Computed values

[PET-OMAD-S (machine-learned potential)] SiGe2C2 (space group Cm): conventional cell volume (20 atoms) = 266.5 Å³, volume per atom = 13.33 Å³
[r²SCAN] MgFeP (space group P4/nmm): conventional cell volume = 88.68 Å³, number of atoms in the cell = 6, volume per atom = 14.78 Å³
[r²SCAN] ordered ScTe0.5Se1.5 (space group P1): conventional cell volume (12 atoms) = 314.9 Å³
[r²SCAN] Th2CdP2O2 (space group P-4m2): conventional cell volume = 136.7 Å³, number of atoms in the cell = 7, volume per atom = 19.53 Å³
[MS-PBEl] SrIn4Ge3 (space group P4/mmm): conventional cell volume = 209.0 Å³, number of formula units Z = 1, volume per atom = 26.13 Å³
[r²SCAN] scheelite-type YVO4 (space group I41/a): conventional cell volume = 283.2 Å³, number of formula units Z = 4
[PET-OMAD-S (machine-learned potential)] tetragonal strontium hafnate (space group I4/mcm): conventional cell volume = 268.6 Å³, number of atoms in the cell = 20
[GGA-PBE] PtNi3Si4 (space group Pm): conventional cell volume = 104.3 Å³, number of atoms in the cell = 8
[r²SCAN] Pb3NbS6 (space group P-31c): conventional cell volume (20 atoms) = 527.0 Å³
[GGA-PBEsol] magnesium molybdate (MgMoO4) (space group P4/nbm): conventional cell volume (Z = 2) = 127.2 Å³
[GGA-PBE] PbHgSSe (space group R3m): conventional cell volume (hexagonal axes) = 397.9 Å³, number of formula units Z = 3
[r²SCAN] K2PbW2O8 (space group R-3m): conventional cell volume (hexagonal axes) = 659.4 Å³, number of atoms in the cell = 39
[r²SCAN] Ca2ZrO3 (space group C2/m): conventional cell volume = 1338 Å³, number of formula units Z = 16
[r²SCAN+rVV10] Nb2S2SeTe (space group Pm): conventional cell volume = 134.7 Å³, number of formula units Z = 1
[r²SCAN] Li2Cr3PaN6 (space group C2/m): conventional cell volume (Z = 2) = 235.0 Å³, volume per atom = 9.790 Å³
[GGA-PBEsol] YLu3S8 (space group P1): conventional cell volume (12 atoms) = 254.4 Å³
[r²SCAN] Cr6Pt (space group P4/mmm): conventional cell volume (84 atoms) = 1127 Å³
[PET-OMat-S (machine-learned potential)] chalcopyrite CdSnAs2 (space group I-42d): conventional cell volume = 473.7 Å³, number of formula units Z = 4
[r²SCAN] In3VO6 (space group R-3): conventional cell volume (hexagonal axes) = 743.4 Å³, number of formula units Z = 6
[MACE-MPA-0 (machine-learned potential)] Sn4Se5S3 (space group Cm): conventional cell volume = 633.9 Å³, number of formula units Z = 2
[PET-MAD-S 1.6 (machine-learned potential)] TiSi2 (space group I4/mmm): conventional cell volume (Z = 2) = 84.47 Å³
[r²SCAN+rVV10] SrPtO3 (space group P6_3/mmc): conventional cell volume (Z = 2) = 138.2 Å³, volume per atom = 13.82 Å³
[r²SCAN] AgCa2GaS4 (space group Pmn2_1): conventional cell volume (Z = 2) = 414.2 Å³
[GGA-PBE] ordered In0.2Ga0.4Al0.4As (space group Cm): conventional cell volume (20 atoms) = 494.3 Å³, volume per atom = 24.72 Å³